At the DFT (PBEsol) level, L12 CrCo3 (No. 221) (remark: doubtful: the cells may be in different spin or electronic states, so their differences needn't come from the stated change) shows a magnetization M of 0.07 μB/atom.

According to r2SCAN meta-GGA, V2Ga (No. 139) (remark: metallic, and in good metals electrons carry most of the heat) has an electronic thermal conductivity from the Wiedemann–Franz law at 300 K of 25 W/mK, a T_Debye of 459 K and a κ_L,min of 1.2 W/mK.

According to r2SCAN meta-GGA, PdTeSe2 (No. 13) has a worst-axis ρ_0λ of 22.0 ×10⁻¹⁶ Ω m².

According to optB88-vdW, NbRu2In (No. 225) has an electronic DOS in a window of about ±0.4 eV centered on the Fermi energy of 0.238 states/eV per atom.

According to r2SCAN+rVV10, the Td-WTe2/single-layer h-BN junction has an unrelaxed work of adhesion of 0.255 J/m2, an interlayer distance of 3.489 angstrom, a work function Φ of the contact of 4.632 eV and a ΔE_vac on adding the sheet of -0.191 eV.

At the r2SCAN meta-GGA level, La3Te2S (No. 164) shows a SC gap of 0.064 meV, a London penetration length of 65 nm, a SC coherence length (ξ) of 1100 nm, a γ (with electron-phonon mass enhancement) of 14 mJ/(K² mol of formula units), a D(E_F) including both spins of 0.68 per eV per atom and a free-carrier plasma frequency of 3.7 eV.

According to r2SCAN meta-GGA, BaYCu2Ge2 (No. 164) has a shear modulus μ of 38.8 GPa, a tensile modulus of 97.8 GPa, a lateral contraction ratio ν of 0.26, a crystallographic density D_x of 6.22 g/cm3, an inverse volume compressibility of 66.7 GPa and a universal anisotropy of 0.82.

At the r2SCAN meta-GGA level, TlPu(SO4)2 (No. 12) shows a conduction-band effective mass of 14.00 m_e.

According to r2SCAN+rVV10, a hexagonal BN (0001)/tetragonal BaCu2O2 (101) stack has an interfacial work of separation of 0.331 J/m2, a minimum interfacial distance of 3.12 angstrom and an interface dipole of 0.0942 eV.

According to r2SCAN+rVV10, C18H36La2O18S6 (No. 2) has a principal component of the electric field gradient at the lanthanum site of 5.75 ×10²¹ V/m², a quadrupole asymmetry parameter for lanthanum of 0.70, a magnitude of C_Q(La) of 28.6 MHz and a frequency of the uppermost La NQR line of 5.82 MHz.

At the r2SCAN meta-GGA level, Y2GeO5 (Pnma) shows a conduction-band effective mass of 0.50 m_e.

At the r2SCAN+rVV10 level, AcIBr2 (No. 63) shows an average Ac Bader charge of 2.15 e, an average I Bader charge of -0.68 e and an average Br Bader charge of -0.74 e.